{"formula": "monoclinic Sr₂SiSe₂S₂", "sg": "P2₁/m", "case": "electrons in the conduction band", "xc": "HSE06 with spin–orbit coupling", "peak thermoelectric power factor per relaxation time at 300 K [×10¹⁰ W/(m K² s)]": 6.0, "peak thermoelectric power factor per relaxation time at 600 K [×10¹⁰ W/(m K² s)]": 18, "peak thermoelectric power factor per relaxation time at 900 K [×10¹⁰ W/(m K² s)]": 33}
{"formula": "monoclinic sodium zinc orthosilicate (Na₂ZnSiO₄)", "sg": "Pc", "case": "electrons in the conduction band", "xc": "r2SCAN with spin–orbit coupling", "peak thermoelectric power factor per relaxation time at 300 K [×10¹⁰ W/(m K² s)]": 2.7, "peak thermoelectric power factor per relaxation time at 600 K [×10¹⁰ W/(m K² s)]": 7.6, "peak thermoelectric power factor per relaxation time at 900 K [×10¹⁰ W/(m K² s)]": 14}